DFT results

Q: What does r²SCAN give for hexagonal CaZn2 in P6_3/mmc?
A: The Tc (μ* = 0.10) is 0.75 K and the Tc (μ* = 0.16) is 0.12 K.

Task: estimate the r²SCAN+rVV10 result for cubic ordered GaSb0.75As0.25 in P-43m.
Answer: mean coefficient of linear thermal expansion at 1000 K 7.4 10⁻⁶/K and mean coefficient of linear thermal expansion at 1300 K 7.4 10⁻⁶/K

Q: What does HSE06 give for CrF4 in C2/c?
A: The theoretical lowest direct bandgap is 3.30 eV.

Task: estimate the PBEsol result for LaZn3Al in I4mm.
Answer: lowest zone-center optical phonon frequency (negative if imaginary) 64.87 cm⁻¹

Q: What does r²SCAN give for cubic LiMgIrSn in F-43m?
A: The formation energy from the elements is -0.49 eV/atom.

Task: estimate the r²SCAN+rVV10 result for the (10-2) surface of CoPd3Bi8 in P2/m (no spin).
Answer: work function φ 4.24 eV

Task: estimate the LDA result for Ba2Rh2Zn in R-3m (remark: doubtful).
Answer: electronic DOS in a window of about ±0.2 eV centered on the Fermi energy 0.714 states/eV per atom

Q: What does r²SCAN give for CaPb2TeO6 in P21/c?
A: The Te-site Vzz is -4.06 ×10²¹ V/m² and the quadrupole asymmetry parameter for tellurium is 0.11.